First-principles data

Q: What does DFT (PBEsol) give for monoclinic Al4BaSe7 (Pc)?
A: The total spin moment per formula unit is 0.00 μB.

Task: estimate the r2SCAN meta-GGA result for hexagonal Cd3Sr4Si5 (P-6m2).
Answer: total spin moment per formula unit 0.00 μB

Q: What does r2SCAN+U+rVV10 give for Ba2V3O9 (P21)?
A: The total spin moment per formula unit is 0.00 μB.

Task: estimate the r2SCAN meta-GGA result for AgNb31N32 (Pm-3m).
Answer: total spin moment per formula unit 0.00 μB

Q: What does r2SCAN meta-GGA give for orthorhombic NbTi2C3 (Immm)?
A: The total spin moment per formula unit is 0.00 μB.

Q: What does DFT-LDA give for TiCu3 (Pm-3m)?
A: The total spin moment per formula unit is 0.65 μB.

Q: What does r2SCAN meta-GGA give for orthorhombic NiCoIrV (Pmmm) (remark: doubtful)?
A: The total spin moment per formula unit is 0.86 μB.

Task: estimate the HSE06 hybrid DFT result for orthorhombic perovskite calcium hafnium oxide.
Answer: total spin moment per formula unit 0.00 μB

Task: estimate the r2SCAN+rVV10 result for Tl3Y2NpTe6 (C2/m).
Answer: total spin moment per formula unit 0.00 μB

Q: What does r2SCAN meta-GGA give for hexagonal NiAgSe2 (P63/mmc)?
A: The total spin moment per formula unit is 0.00 μB.

Task: estimate the r2SCAN meta-GGA result for monoclinic IrMgCa2O6 (P21/c).
Answer: total spin moment per formula unit 0.00 μB

Q: What does r2SCAN meta-GGA give for hexagonal Bi2GaCa3Ba3 (P-62m)?
A: The total spin moment per formula unit is 0.96 μB.

Task: estimate the r2SCAN+rVV10 result for rhombohedral GaTl3F6 (R-3).
Answer: total spin moment per formula unit 0.00 μB

Task: estimate the r2SCAN meta-GGA result for orthorhombic Fe13Mn3 (Amm2).
Answer: total spin moment per formula unit 36.69 μB

Q: What does r2SCAN meta-GGA give for CuNi2O4 (Fd-3m)?
A: The total spin moment per formula unit is 1.00 μB.

Q: What does PW91 give for tetragonal VTiO4 (I-4m2)?
A: The total spin moment per formula unit is 1.00 μB.